DFT results

compound; symmetry; method; result
AgCuSn8; C222, no. 21; PET-MAD-S 1.6 (machine-learned potential); "volume of the unit cell 497.9 Å³; number of atoms in the cell 20"
ZrSnN2Cl2; C2/m, no. 12; PBE+D3(BJ); unit cell volume (Z = 4) 418.1 Å³
SrCd2Cl6; P-31m, no. 162; r2SCAN+rVV10; "cell volume 243.2 Å³; number of formula units Z 1; volume per atom 27.02 Å³"
Zr2Co2NiPd; C2/m, no. 12; SevenNet-0 (machine-learned potential); "volume of the conventional unit cell 176.6 Å³; number of atoms in the cell 12; volume per atom 14.72 Å³"
CaCoSi2; Cmcm, no. 63; r2SCAN; unit cell volume (Z = 4) 264.6 Å³
CsZnAs; C2/m, no. 12; PET-OMat-S (machine-learned potential); "unit cell volume (Z = 4) 412.3 Å³; volume per atom 34.36 Å³"
Ga4AlP5; I-4; PBE; "unit cell volume 417.0 Å³; number of atoms in the cell 20"
Ru3O4; P-1, no. 2; r2SCAN; unit cell volume (Z = 10) 760.9 Å³
TiMnO4; Cmmm, no. 65; PET-OMat-S (machine-learned potential); "unit cell volume 122.5 Å³; number of formula units Z 2"
SiC; P-3m1, no. 164; r2SCAN+rVV10; "volume of the unit cell 249.8 Å³; number of formula units Z 12"
MgCd3SeTe3; Cm, no. 8; r2SCAN; "volume of the conventional unit cell 531.4 Å³; number of formula units Z 2"
SrGe2Br6; C2/m, no. 12; LDA; unit cell volume (Z = 2) 532.7 Å³